| compound | space group | method | remark | result |
|---|---|---|---|---|
| Ga₅InSe₃Te₃ | Cm | LDA | - | cell volume V (24 atoms) 655.4 Å³ |
| AuCu₃Li₆ | C2 | r2SCAN | - | cell volume 273.5 Å³; number of atoms in the cell 20 |
| Ag₃Na₉O₁₆Sb₄ | P2 | HSE06 | - | unit cell volume 413.3 Å³; number of formula units Z 1; volume per atom 12.92 Å³ |
| ZrSe | P4/nmm | r2SCAN+D3(BJ)-ATM | - | cell volume (4 atoms) 81.51 Å³ |
| S₂Se₄Ti₃ | P3m1 | rVV10 | - | cell volume V (9 atoms) 194.0 Å³ |
| Al₂Mn | P4/mmm | r2SCAN | - | conventional cell volume 49.29 Å³; number of atoms in the cell 3; volume per atom 16.43 Å³ |
| silver zinc phosphate | I-4 | PBEsol+U | - | conventional cell volume (14 atoms) 196.7 Å³ |
| Ge2SSe | Pmc21 | rVV10 | - | unit cell volume 189.6 Å³; number of formula units Z 2 |
| PdSn4Te4 | R3m | r2SCAN+rVV10 | - | conventional cell volume (hexagonal axes, 27 atoms) 834.6 Å³ |
| Ag₄Cl₅Na | C2/m | PBE | - | unit-cell volume (20 atoms) 444.3 Å³; volume per atom 22.21 Å³ |
| Al₃Co | Pm-3m | SevenNet-l3i5 (machine-learned potential) | - | cell volume 54.25 Å³; number of atoms in the cell 4 |
| Ca₃O₄V | P2/c | HSE06 | - | cell volume V (16 atoms) 202.7 Å³ |
| Cs3LaSb2O6 | P-3m1 | r2SCAN | - | volume of the unit cell 282.5 Å³; number of formula units Z 1 |
| Zn2ZrTi | P4mm | HSE06 | - | volume of the unit cell 69.52 Å³; number of formula units Z 1; volume per atom 17.38 Å³ |
| OsTe₃Zr₅ | Pnma | r2SCAN | - | unit-cell volume (Z = 4) 992.5 Å³ |
| Bi₃Cs₂K₂Mg₄Sb | I4mm | LDA | - | unit-cell volume (24 atoms) 807.8 Å³ |
| AuMgZr₂ | P4mm | MS-B86bl | - | unit cell volume 84.76 Å³; number of atoms in the cell 4 |
| VZr₂ | P-6m2 | SevenNet-0 (machine-learned potential) | - | volume of the unit cell (Z = 1) 60.62 Å³ |
| Ca₂O₆RuZr | Fm-3m | PBEsol | - | unit cell volume (40 atoms) 499.2 Å³; volume per atom 12.48 Å³ |
| Co₄Hf₃Nb₂V₃ | I4/mmm | r2SCAN | doubtful: it relaxed to a cell whose proportions differ from the given one's by over 8% | unit cell volume (24 atoms) 369.8 Å³; volume per atom 15.41 Å³ |
| AlAs₂Cs₄Li₃Te₂ | Pccm | r2SCAN+rVV10 | - | volume of the conventional unit cell (24 atoms) 753.6 Å³; volume per atom 31.40 Å³ |
| HfO₄V₂ | I4₁/amd | HSE06 | - | conventional cell volume 290.8 Å³; number of atoms in the cell 28 |
| zinc-blende GaN | F-43m | SCAN | - | unit cell volume (8 atoms) 90.96 Å³ |
| BrKNi₂P | I4mm | PBE | - | volume of the conventional unit cell (10 atoms) 204.8 Å³; volume per atom 20.48 Å³ |
| tetragonal trinickel phosphide | - | PBE | - | unit cell volume 351.4 Å³; number of formula units Z 8 |
| In3HfRh8 | P3m1 | PET-MAD-S 1.6 (machine-learned potential) | - | unit cell volume (12 atoms) 193.9 Å³ |
| CsI₅MgRb₂ | Immm | LDA | - | conventional cell volume (Z = 2) 775.0 Å³ |
| C2HgN2Se2 | P21/c | HSE06+D3(BJ) | - | unit-cell volume (Z = 2) 294.3 Å³; volume per atom 21.02 Å³ |
| Br₃Cl₃Cs₄Rb₂ | I4/mmm | r2SCAN+rVV10 | - | unit cell volume 837.6 Å³; number of atoms in the cell 24 |
| Bi₂Ge₂Se₂Te₃ | Cm | PBEsol | - | volume of the conventional unit cell 529.0 Å³; number of atoms in the cell 18 |
| Ti4Ni15Zn | P4/mmm | r2SCAN | - | unit-cell volume (Z = 1) 226.0 Å³; volume per atom 11.30 Å³ |
| ordered In₀.₆₂₅Al₀.₃₇₅P₀.₁₂₅Sb₀.₈₇₅ | Pmm2 | PET-OMAD-S (machine-learned potential) | - | cell volume V (16 atoms) 497.7 Å³ |